Simulation summary

rev-vdW-DF2 predicts that Cu2Al3 (space group I4/mmm, No. 139) has a unit cell volume (Z = 2) of 141.3 Å³. PET-MAD-S 1.6 (machine-learned potential) predicts that La4Sc (space group R-3m, No. 166) has a unit cell volume (hexagonal axes, 15 atoms) of 507.9 Å³ and a volume per atom of 33.86 Å³. r²SCAN predicts that Fe4Ti3Si (space group Im-3m, No. 229) has a unit cell volume of 191.3 Å³ and a number of formula units Z of 2. r²SCAN predicts that HfSiAs (space group I4/mmm, No. 139) has a unit cell volume (Z = 4) of 212.8 Å³ and a volume per atom of 17.73 Å³. SevenNet-0 (machine-learned potential) gives InVO4-III a unit cell volume (24 atoms) of 343.8 Å³. r²SCAN predicts that antifluorite K2Se (space group Fm-3m, No. 225) has a unit cell volume of 453.5 Å³ and a number of atoms in the cell of 12. r²SCAN+rVV10 predicts that KTlPbSe2 (space group C2/m) has a unit cell volume of 663.8 Å³ and a number of atoms in the cell of 20. SevenNet-l3i5 (machine-learned potential) gives MgPt2Ni (space group I4/mmm, No. 139) a unit cell volume of 116.9 Å³ and a number of formula units Z of 2. GGA-PBE predicts that NaLuO2 (space group R-3m, No. 166) has a unit cell volume (hexagonal axes) of 162.1 Å³ and a number of formula units Z of 3. EAM (force field) gives CuAl3 (space group Cmmm) a unit cell volume (Z = 2) of 124.1 Å³. optB88-vdW gives TaV4W (space group F-43m, No. 216) a unit cell volume of 349.6 Å³ and a number of formula units Z of 4. r²SCAN+rVV10 predicts that K2SeCl4 (space group I4/mmm, No. 139) has a unit cell volume of 401.9 Å³ and a number of formula units Z of 2.